Computed values

| compound | space group | system | functional | electron mass in HSE06, in the lightest direction [mₑ] | electron mass in HSE06, in the heaviest direction [mₑ] | assured density-of-states mass of the electrons in HSE06 [mₑ] | complexity factor of the electrons in HSE06 | assured complexity factor of the electrons in HSE06 | least vertical distance from the electrons' band to the next, near its edge, in HSE06 [eV] |
|---|---|---|---|---|---|---|---|---|---|
| Ba<sub>3</sub>Mg<sub>2</sub>Cd<sub>4</sub>As<sub>6</sub> | I4/mmm | carriers: both | HSE06 | 0.21 | 17.14 | 0.48 | 2 | 2 | 0.12 |
| ordered GaSe<sub>0.75</sub>S<sub>0.25</sub> | P6<sub>3</sub>mc | carriers: electrons | HSE06 | 0.39 | 0.50 | 0.25 | 5 | 1.1 | 0.00 |